DFT results

Compound  Space group  Theory  Result
La2Rh3ZnP4  P-4m2  r²SCAN  mean atoms-in-molecules (AIM) basin volume for La 20.0 Å^3; mean atoms-in-molecules (AIM) basin volume for Rh 17.2 Å^3; mean atoms-in-molecules (AIM) basin volume for Zn 12.7 Å^3; mean atoms-in-molecules (AIM) basin volume for P 17.1 Å^3
K3LaO6Sb2  P-3m1  HSE  calculated band gap E_g 4.06 eV